First-principles data

| compound | space group | functional | energy above hull (E_hull) [meV per atom] | cohesion energy [eV per atom] | electronic DOS g(EF) [per eV per atom] | γ_band [mJ/(mol K²)] | ρ [g/cc] |
|---|---|---|---|---|---|---|---|
| monoclinic LaZnAl | C2/m, monoclinic | r2SCAN | 2 | 3.48 | 0.36 | 2.52 | 5.55 |